First-principles data

| Formula | Symmetry | Functional | Lowest energy change on exchanging the positions of two dissimilar atoms [eV] |
|---|---|---|---|
| Tl2BeGeTe4 | I-42m | r2SCAN | 0.35 |
| Y6BiSe3 | P2_1/m | r2SCAN | 3.59 |